First-principles data

crystal & space group & case & theory & remark & result \\
\hline
non-crystalline Te0.81Se0.14Ge0.05 & - & - & r2SCAN+rVV10 & a learned potential made the glass & dens. 5.54 g/cm^3 \\
In3Te4 & R-3m & Nb as a dilute alloying solute & r2SCAN+rVV10 & it replaces In; with a chemical potential of -0.52 eV for the replaced atom & ΔH_sol (elemental solute reference) 0.01 eV \\
non-crystalline Zr0.55Nb0.25Al0.2O2.02 & - & - & r2SCAN+rVV10 & a learned potential made the glass & minimum thermal conductivity at 300 K (Cahill-Pohl model) 1.1 W/m·K; Cahill–Pohl κ_min in the high-temperature limit 1.3 W/m·K; longitudinal sound speed c_L 6.02 km s⁻¹; shear wave speed 3.16 km s⁻¹ \\
CaPdTe & P63/mmc & - & DFT-r2SCAN & - & total solar absorptance of an opaque surface 62 %; luminous transmittance T_lum for a 10 nm thin film 27 %; hyperbolic window width 0.00 eV; mean imaginary dielectric constant ε₂ due to interband transitions at wavelengths of 800 to 2500 nm 3.0 \\
CrCuS4Zr & Imma & (001)-oriented surface, outermost layer 2 S, subsurface 2 Zr and, on the other side, outermost layer Cu, subsurface Cr2S4 & DFT-r2SCAN & - & average surface energy 0.63 J/m2; occupied surface-state energy relative to the VBM 0.19 eV; mean surface stress (f_xx + f_yy)/2 (tension positive) 0.2 N/m \\
Be2O5Sr3 & P21/c & - & r2SCAN with spin–orbit coupling & - & VB spin splitting 0.00 meV; k-linear spin-splitting coefficient of the valence band 0.00 eV Å; magnitude of the conduction-band spin splitting 0.00 meV; spin-splitting parameter α of the conduction band 0.00 eV Å \\
Ag2Cs3RbSb2 & Pm & - & r2SCAN+rVV10 & - & formation energy -0.49 eV atom⁻¹ \\
MgNbPd4 & C2/m & - & DFT-r2SCAN & - & formation energy -0.46 eV atom⁻¹ \\
O2RbTb & R-3m & - & DFT-r2SCAN & 4f levels left out & E_above_hull 0.0 meV/atom; mass per unit volume 6.63 g/cm^3 \\
C22H34Cu2I2O4S4 & C2/m & - & r2SCAN+rVV10 shifted to the HSE06 gap & - & RI at 589 nm (vibration direction 6° from a) 1.80; refractive index n along [010] at λ = 589 nm 1.86; refractive index at 589 nm for light polarized nearly perpendicular to the ab plane 1.92 \\
Ag3BrI2 & Imm2 & (010) surface, 13.5 Å film & HSEsol & - & calculated VBM–CBM gap 2.62 eV \\
non-crystalline Hf0.3Sr0.29Al0.21Ti0.2O1.6 & - & - & r2SCAN with HSE06's shift & a learned potential made the glass & calculated optical band gap (Tauc) 4.698 eV; n (λ = 633 nm) 1.917 \\